First-principles data

r2SCAN+rVV10 run on C8H7CoN3O2S2 [P-1] finished: energy above hull = 362 meV/atom, cohesive energy = 4.83 eV/atom, density = 1.85 g/cm³
r2SCAN+U run on spiroffite-type Co2Te3O8 finished: net magnetic moment = 0.0 μB per atom
DFT-LDA run on ordered Mg0.5Cd0.5GeAs2 [I-4] (remark: doubtful: it includes the strain energy of another functional's geometry) finished: formation energy = -0.1 eV per atom
r2SCAN+SOC run on Y2Hf2O5S2 [I4/mmm], hole transport finished: highest power factor over relaxation time (300 K) = 7.1 ×10¹⁰ W/(m K² s), highest power factor over relaxation time (600 K) = 16 ×10¹⁰ W/(m K² s), highest power factor over relaxation time (900 K) = 24 ×10¹⁰ W/(m K² s)
r²SCAN run on Sc6MoBi2 [P-62m] finished: colour CIELAB (L*) = 73, colour CIELAB (a*) = 6, colour CIELAB (b*) = -1, colour CIELAB (C*) = 6
r2SCAN+rVV10 run on Tl(0001)/OsB2(110) finished: work of separation = 1.42 J/m², work of adhesion (at most twice the metal's surface energy) = 0.94 J/m², contact angle = 0 degrees, spacing = 2.39 Å
HISS run on SrMg2Cd2 [I4/mmm] finished: computed band gap = 0.0 eV
r²SCAN run on Mn3FeAs4 [P2/m] finished: elastic constant (C46) = -1.6 GPa
r2SCAN+rVV10 run on VTe4 [P4/mcc] finished: electron mass (in the ab plane) = 0.34 m_e, electron mass (along c) = 1.8 m_e
r²SCAN run on Co5Ni2 [C2/m], (112) surface, ending in Co5Ni2 over Co5Ni2 finished: tensile surface stress averaged over directions = 2.2 N/m
HSE run on RbCdAs [P63/mmc] finished: computed least direct gap = 0.48 eV, computed band gap with spin-orbit coupling = 0.38 eV, computed least direct gap with spin-orbit coupling = 0.38 eV
r²SCAN run on YAu2 [I4/mmm] finished: colour CIELAB (L*) = 78, colour CIELAB (a*) = -1, colour CIELAB (b*) = 11, colour CIELAB (C*) = 11
r2SCAN+rVV10 run on Hg0.939Pb0.061Te [F-43m], random solid solution (remark: The cell didn't keep the structure that is given, since its atoms moved up to 2.0 Å from their sites, so its values are those of a distorted form; The semilocal gap was 0.24 eV narrower at other k-points than at the end members' valleys, so the gap is too wide by about that) finished: volume = 35 Å³ per atom
GGA-PBEsol run on ordered LaAu2Zn1.5Cd0.5 [C222] finished: volume = 21 Å³ per atom
r2SCAN+rVV10 run on Cs2HgTcCl6 [R-3m] finished: Curie Weiss temperature = -15 K
HSE06+SOC run on Sr6TeSe3S2 [C2/m], mobile electrons finished: Seebeck coefficient at 900 K (doping 1e+18 per cm³) = -629 μV/K, Seebeck coefficient at 900 K (doping 1e+19 per cm³) = -431 μV/K, Seebeck coefficient at 900 K (doping 1e+20 per cm³) = -238 μV/K, Seebeck coefficient at 900 K (doping 1e+21 per cm³) = -77 μV/K
r²SCAN run on ordered Cd0.5Zn0.5GeAs2 [I-4] finished: highest phonon frequency = 276 cm-1, highest longitudinal phonon frequency at gamma = 276 cm-1, mean phonon frequency = 166 cm-1, Debye temperature of the mean phonon frequency = 318 K, widest phonon gap = 13 cm-1, zero point energy = 30.9 meV/atom
GGA-PBEsol run on Ag3As [Pm-3m] (remark: without LO-TO splitting) finished: highest zone-center phonon frequency = 274 cm⁻¹
r²SCAN run on Hf3TcRu2 [P4/mmm] finished: wavelength (dip in reflectance) = 400 nm, reflectance (dip in reflectance) = 48 %
r²SCAN run on ZrNi9Sn2 [P4/mmm] finished: width of hyperbolic range = 0.00 eV, mean interband ε2 from 800 to 2500 nm = 55
r²SCAN run on IrPdCuGa [F-43m] finished: nearest neighbours (Ir–Cu) = 2.60 Å, nearest neighbours (Ir–Ga) = 2.60 Å, nearest neighbours (Pd–Cu) = 2.60 Å
r2SCAN+rVV10 run on face-centered cubic Al(100) grown on cubic ThN(100) finished: work of separation = 1.88 J/m², shortest distance across = 2.01 Å, contact potential = 1.85 eV
rMGGAC run on BaSrRhNiO6 [F-43m] finished: density of states within about 0.2 eV of the Fermi level = 0.246 states/eV per atom, spin polarisation near the Fermi level = -61.26 %, largest spin moment on one atom = 1.726 μB
r²SCAN run on Sc2Mn2C3 [C2/m] finished: largest spin moment within a sphere = 1.69 μB
r²SCAN run on K3Tl2O4 [C2/c] finished: states at the Fermi level = 0.19 per eV per atom
r2SCAN shifted to the HSE06 gap run on HgF2 [Fm-3m] finished: refractive index at long wavelengths = 1.77, electronic permittivity = 3.13, refractive index at 589 nm = 1.81, Abbe number = 26, onset of direct absorption at 1 per μm = 3.46 eV, computed onset above band gap = 0.56 eV
r²SCAN run on SrIn2Ga2 [I4/mmm] finished: colour CIELAB (L*) = 79, colour CIELAB (a*) = 4, colour CIELAB (b*) = -5, colour CIELAB (C*) = 7
SG4 run on Y2SnGeO7 [Cm] finished: mean electron effective mass = 0.45 electron masses
r2SCAN+rVV10 run on C7H6ClN5Zn [P21/c] finished: hole mass (along b) = 28 m_e, hole mass (at 10° from c) = 30 m_e, hole mass (at 10° from the normal to the bc plane) = 47 m_e
r²SCAN run on Li2CuVS4 [I-42m] finished: formation energy = -1.0 eV per atom
r²SCAN run on Y2Zn3Al [Cm] finished: states at the Fermi level per eV per atom of its element (Y 4d) = 0.88, states at the Fermi level per eV per atom of its element (Zn 3d) = 0.012, states at the Fermi level per eV per atom of its element (Al 3p) = 0.26
r2SCAN+rVV10 run on TlBiCdSe3 [P21/m] finished: mean Bader basin volume (Tl) = 30.8 Å³, mean Bader basin volume (Bi) = 24.0 Å³, mean Bader basin volume (Cd) = 19.4 Å³, mean Bader basin volume (Se) = 33.5 Å³